First-principles data

PbPtTh in P-62m, No. 189 was studied in PET-OMat-S (machine-learned potential), where its volume of the unit cell (9 atoms) equals 223.8 Å³.